Crystal; Space group; System; Theory; Result
hexagonal LaScGa4; P6/mmm, #191; -; r2SCAN; compression modulus 77 GPa
trigonal ordered In0.25Al0.75P; P3m1, #156; -; PBEsol; "lowest Γ-point phonon frequency excluding acoustic modes (imaginary reported as negative) 56.26 cm-1; mean electronic dielectric constant ε∞ 8.866; zero-frequency electronic refractive index (directional average) 2.978; signed birefringence (nε − nω) 0.087"
K3TeCl; P21/m; -; HSE06; "theoretical smallest direct band-gap energy Eg,dir 2.31 eV; theoretical E_gap with SO coupling 2.24 eV; theoretical direct gap Eg,dir with spin-orbit coupling included 2.24 eV"
FeSn4; P4/mmm; -; r2SCAN; density of states at the Fermi level with spin-orbit coupling 0.35 per eV per atom
ZnSe; -; aluminum incorporated on the zinc sublattice complexed with chlorine incorporated on the selenium sublattice; HSE06; "pairing energy (EF at the VBM, isolated defects minus complex) -0.51 eV; pairing energy (EF at midgap, isolated defects minus complex) -0.51 eV"
ScNb2Al4; I4/mmm; (101) surface, ending in half a plane of Sc over Nb; r2SCAN; outward relaxation of surface Sc atoms relative to the slab center -0.47 Å
monoclinic Ni2Mn3O8; C2/m, #12; at T = 600 K; r²SCAN+U; "lattice thermal conductivity κL of an individual 100 nm crystallite along the a axis 4.3 W/m-K; κL along b in a single 100 nm grain 9.6 W/m-K; grain-interior phonon thermal conductivity parallel to c at 100 nm grain size 9.1 W/m-K"
tetragonal TiSi3O8; P-4, #81; -; HSE06+BSE; "binding energy of the lowest zero-momentum exciton 2.689 eV; optical gap (lowest bright exciton) 4.045 eV; index of refraction at 589 nm (excitons included) 1.597"
cubic TaRuCoGa; F-43m, #216; under biaxial strain of -1% in the (111) plane; PBEsol+DMFT; "max. long-lived d moment (PM state) 0.543 μB; highest instantaneous on-site magnetic moment of the d electrons 1.483 μB; m*/m_band 1.718"
tetragonal Ba4Hf3O10; I4/mmm, #139; -; r2SCAN; compression modulus 143 GPa
monoclinic Pb3Fe2(PO4)4; P21/c, #14; -; r²SCAN + spin-orbit coupling; "magnetocrystalline anisotropy constant 0.029 MJ/m³; MCA energy 0.032 meV per magnetic atom"
trigonal Y3Te2S; P-3m1, #164; -; r²SCAN+rVV10; "first-neighbor distance r(Y–S) 2.76 Å; first-neighbor distance r(Y–Te) 3.06 Å"